Computed values

r²SCAN predicts that tetragonal Ni<sub>6</sub>RuPt<sub>5</sub> (space group P4/mmm, tetragonal) (remark: the magnetic order is undecided) has a maximum local magnetic moment of 0.95 Bohr magnetons, a saturation magnetization of 0.37 T, a modulus of the electron spin polarization P(E<sub>F</sub>) of 48 % and a lowest energy among non-FM spin configurations, referenced to FM of 3 meV per magnetic atom.
r2SCAN+U gives monoclinic HfTi<sub>3</sub>O<sub>5</sub> (space group Cm, monoclinic) a maximum local magnetic moment of 0.92 Bohr magnetons, a saturation magnetization of 0.05 T and a modulus of the electron spin polarization P(E<sub>F</sub>) of 20 %.